When monolayer α-In2Se3 (tetrahedral In down) on PtTe2 is calculated with r2SCAN+rVV10, the unrelaxed work of adhesion is 0.303 J/m^2, the interlayer distance is 3.043 Å, the work function Φ of the contact is 4.362 eV and the vacuum level change (sheet-covered minus bare surface) is 1.304 eV.
When F on Se's site in La3CuGeSe7 (P63) (site 6c at 0.1 0.58 0.26) is calculated with r2SCAN+rVV10 with HSE06 band edges, the ZPL energy for hole capture by the 0 charge state is 1.41 eV and the classical hole capture barrier from the configuration coordinate diagram (initial charge 0) is 0.00 eV.
We ran r2SCAN meta-GGA on BaCuPtSb2 (P4/nmm) and found that its V/N is 24.1 A^3/atom.
We ran r2SCAN+SOC on hole carriers in orthorhombic Bi2Se3 (remark: The undoped crystal's own electrons and holes change the coefficient by 10 μV/K or more up to 10¹⁸ per cm³ at 600 K and up to 10¹⁹ at 900 K, and the second set's often at heavier doping and lower temperature too. Those values, of which some even have their sign reversed, hang on the gap, and on giving electrons and holes the same relaxation time. r2SCAN usually makes a gap too narrow. HSE06 gives these bands a gap of 0.99 eV) and found that its maximum PF/τ at 300 K is 10 ×10¹⁰ W/(m K² s), its maximum PF/τ at 600 K is 21 ×10¹⁰ W/(m K² s) and its maximum PF/τ at 900 K is 29 ×10¹⁰ W/(m K² s).
When AuCsTl (P21/c) is calculated with r2SCAN meta-GGA, the main component Vzz of the EFG tensor at Cs is 2.65 ×10²¹ V/m², the EFG asymmetry (Cs) is 0.35, the magnitude of the Cs quadrupole coupling constant is 0.219 MHz, the max. NQR freq. (Cs) is 0.046 MHz, the main component Vzz of the EFG tensor at Tl is -17.0 ×10²¹ V/m² and the EFG asymmetry (Tl) is 0.84.
We ran rev-vdW-DF2 on WPt3Se8 (C2/m) and found that its formation energy from the elements is -0.27 eV per atom.
We ran r2SCAN meta-GGA on Er4Ge6Rh7 (Im-3m) (remark: metallic, and in good metals electrons carry most of the heat) and found that its electronic thermal conductivity LσT at 300 K (Wiedemann–Franz) is 15 W/m·K, its bulk-to-shear modulus ratio is 1.73, its vl is 5.04 km s⁻¹, its transverse sound velocity is 2.88 km s⁻¹, its average sound velocity is 3.20 km s⁻¹, its θD is 372 K and its minimum lattice thermal conductivity is 0.92 W/m·K.
We ran r2SCAN+U on MgMn5O8 (I-4m2) and found that its formation energy from the elements is -2.20 eV per atom.
When tr6-CaGe2 is calculated with r2SCAN meta-GGA, the bulk modulus is 57 GPa.
When hole carriers in LaO6Y3 (Ia-3) is calculated with r2SCAN+SOC, the thermoelectric power at 300 K and a carrier density of 1e+18 cm⁻³ is 709 μV K⁻¹, the thermoelectric power at 300 K and a carrier density of 1e+19 cm⁻³ is 511 μV K⁻¹, the thermoelectric power at 300 K and a carrier density of 1e+20 cm⁻³ is 314 μV K⁻¹ and the thermoelectric power at 300 K and a carrier density of 1e+21 cm⁻³ is 127 μV K⁻¹.
We ran rVV10 on Pt3S8V (C2/m) and found that its calculated band gap Eg is 0.00 eV.
When CuSc3Zn2 (P4/mmm) is calculated with r2SCAN meta-GGA, the ρλ figure of merit along the worst transport axis is 13.1 ×10⁻¹⁶ Ω m².
We ran r2SCAN meta-GGA on MoO8SiY2 (I-4) (biaxially strained by -1.2% in the (001) plane) and found that its static k value is 15.8.
When Mg3VO4 (R-3m) is calculated with r2SCAN+U, the crystal density is 4.12 g/cm3 and the formation energy with respect to competing phases is 0 meV per atom.
We ran r2SCAN meta-GGA on SrGa2S4 (I422) and found that its energy above the ground-state hull is 33 meV per atom, its atomization energy per atom is 4.10 eV per atom and its crystal density is 3.54 g/cm3.
We ran TPSSh on CdK2Te2 (Ibam) and found that its calculated band gap Eg is 2.67 eV.
When L12 TiPd3 (Pm-3m) is calculated with r2SCAN meta-GGA, the G is 93.0 GPa, the elastic modulus is 241 GPa, the Poisson ratio (ν) is 0.30, the crystal density is 10.3 g/cm3, the hydrostatic bulk modulus is 199 GPa and the universal elastic anisotropy index is 0.41.
When O6RuTl6 (R-3) is calculated with r2SCAN meta-GGA, the mean Bader charge on thallium atoms is 0.71 e, the mean Bader charge on ruthenium atoms is 2.12 e and the mean Bader charge on oxygen atoms is -1.06 e.
When Br6CaKTi (C2/c) is calculated with r2SCAN+U+rVV10 shifted to the HSE06 gap, the n(589 nm) at 25° from c is 1.83, the refractive index at 589 nm in a direction 25° from the a axis is 1.85 and the b-axis refractive index at 589 nm is 1.87.
We ran r2SCAN meta-GGA on Na2O7P2Pd (C2/c) and found that its main component Vzz of the EFG tensor at Na is -1.01 ×10²¹ V/m², its EFG asymmetry (Na) is 0.94, its magnitude of the Na quadrupole coupling constant is 2.54 MHz, its max. NQR freq. (Na) is 1.45 MHz, its main component Vzz of the EFG tensor at P is 5.11 ×10²¹ V/m² and its EFG asymmetry (P) is 0.64.
When Br3In (C2/m) is calculated with PBE0, the calculated band gap Eg is 4.67 eV.
When P4Sr3Zn2 (C2/m) is calculated with MACE-MPA-0 (machine-learned potential), the bulk modulus is 52 GPa.
When the (11-20) surface of YbRu3B2 (P6/mmm) (ending in half a plane of Ru over YbRuB2) is calculated with r2SCAN meta-GGA, the outward relaxation of surface Ru atoms relative to the slab center is -0.04 Å.
We ran r2SCAN meta-GGA on a Co2Ga2Ge(0001) slab (P-3m1) (Ga-terminated, with Co beneath) and found that its E_surf is 1.64 J/m^2.